Simulation summary

Formula  Space group  Functional  Remark  Total magnetic moment per atom [μB/atom]
Bi12MoSb11Te35S  #1  r2SCAN+rVV10  the magnetic order is undecided  0.05